Simulation summary

* RbHgF2 in P-1: HSEsol total spin moment 0.00 μB/formula unit
* C12H8CuN4O2 in P21: r2SCAN+rVV10 magnetic moment 1.00 μB per formula unit
* tetragonal BaRh2Ge2 in I4/mmm: revTPSS total spin moment 0.00 μB/formula unit
* monoclinic SrReN3 in Cc: BEEF-vdW total spin moment per formula unit 0.00 μB
* orthorhombic Sc3RuC4 in Immm: r2SCAN total magnetic moment 0.00 μB/formula unit
* monoclinic LaYO2(O2) in Cm: HSE06 magnetic moment 0.00 μB per formula unit
* cubic Mn2ZnAs4 in Fd-3m: r2SCAN total spin moment 5.5 μB/formula unit
* L12 MnNi3 in Pm-3m: WC net moment 4.64 μB per formula unit
* tetragonal Li2VF6 in P42/mnm: r2SCAN total magnetic moment 1.00 μB/formula unit
* CdSiN2 in I-42d: HSE06 total spin moment per formula unit 0.00 μB
* orthorhombic Lu2Se2S in Fddd: rev-vdW-DF2 magnetic moment per formula unit 0.00 μB
* rhombohedral Eu2(PO4)Cl in R3m: r2SCAN+rVV10 magnetic moment per formula unit 14.0 μB
* orthorhombic NiTa2O6 in Pnnm: r2SCAN+U (remark: the magnetic order is undecided) total magnetic moment 0.00 μB per formula unit
* Ta16S31 in R3m: r2SCAN net moment 0.00 μB per formula unit
* tetragonal Cr3CoSn2 in P4mm: r2SCAN (remark: doubtful; another spin order may be lower) magnetic moment 4.86 μB per formula unit
* orthorhombic TaNbCo3Ni3 in Amm2: rMS-RPBEl (remark: another spin order may be lower) total spin moment per formula unit 1.26 μB
* tetragonal LaZn10Al in I41/amd: r2SCAN magnetic moment 0.00 μB/formula unit
* orthorhombic Ba4SnSiS8 in Pmc21: r2SCAN+rVV10 total magnetic moment 0.00 μB per formula unit
* triclinic Fe10CoPt in P-1: HSE06 (remark: another spin order may be lower) net magnetic moment 31.54 μB/formula unit
* monoclinic Co2Mn3F10 in C2/m: r2SCAN+U magnetic moment 9.0 μB per formula unit
* orthorhombic Cs2PtHgCd in Immm: r2SCAN net magnetic moment 0.00 μB/formula unit
* orthorhombic V2WB4 in Immm: PBE magnetic moment 0.00 μB per formula unit
* PuCuPO in P4/nmm: r2SCAN net moment 4.22 μB/formula unit
* Co2RhNi2Al5 in P4mm: LDA (remark: doubtful) total magnetic moment per formula unit 0.04 μB
* orthorhombic Zr2Hf2CoIrSi4 in C222: LDA (remark: another spin order may be lower) net magnetic moment per formula unit 0.81 μB
* hexagonal Sc2InN in P63/mmc: r2SCAN magnetic moment per formula unit 0.00 μB
* BaAs4O6Te in P6/mmm: vdW-DF3-opt2 total spin moment 0.00 μB per formula unit
* orthorhombic Cr3NiB6 in Amm2: r2SCAN net magnetic moment 2.20 μB/formula unit
* LiCaF3 in Pnma: r2SCAN net magnetic moment 0.00 μB/formula unit
* L12 Pd3Fe: revPBE net magnetic moment per formula unit 4.28 μB
* monoclinic GaTi2TaO8 in P21/m: r2SCANh net magnetic moment 0.00 μB per formula unit
* orthorhombic FrLaO2 in Pna21: HSE06 net magnetic moment 0.00 μB per formula unit